DFT results

Within PBEsol, orthorhombic Li2SOH2 (Pmn21, #31) is found to have a cell volume (12 atoms) of 128.4 Å³ and a volume per atom of 10.70 Å³. rhombohedral Zr2(PO4)3 (R-3c, #167) was studied in r2SCAN, where its unit cell volume (hexagonal axes, 102 atoms) equals 1593 Å³ and its volume per atom equals 15.62 Å³. Within r2SCAN, trigonal Ta2Ti2CN3 (P3m1, #156) is found to have a conventional cell volume of 84.12 Å³ and a number of atoms in the cell of 8. tetragonal Ba5Ag2Zn (I4/mcm, #140) was studied in r2SCAN, where its volume of the conventional unit cell (32 atoms) equals 1330 Å³. monoclinic CaIrO3 (C2/m, #12) was studied in r2SCAN, where its unit cell volume equals 482.4 Å³ and its number of formula units Z equals 8. Within r2SCAN+rVV10, rhombohedral Na4Sc3PaTe8 (R-3m, #166) is found to have a volume of the conventional unit cell (hexagonal axes) of 1409 Å³ and a number of formula units Z of 3. tetragonal CeMgSbN (P4/nmm, #129) was studied in r2SCAN, where its cell volume (8 atoms) equals 172.0 Å³. orthorhombic WMoC (Pnc2, #30) was studied in MACE-MPA-0 (machine-learned potential), where its conventional cell volume (Z = 4) equals 151.3 Å³ and its volume per atom equals 12.60 Å³. Within LDA, monoclinic RbKTl2Br2Cl2 (P2/m, #10) is found to have a volume of the conventional unit cell of 258.6 Å³ and a number of formula units Z of 1. Within PBEsol, tetragonal TiVRu2Si4 (P4/mmm, #123) is found to have a volume of the conventional unit cell (8 atoms) of 102.8 Å³. HfZrO4 (P21/c) was studied in r2SCAN, where its cell volume (12 atoms) equals 152.5 Å³ and its volume per atom equals 12.71 Å³. Within HSE06, Cs2LiLuI6 (Fm-3m) is found to have a unit cell volume (Z = 4) of 1716 Å³.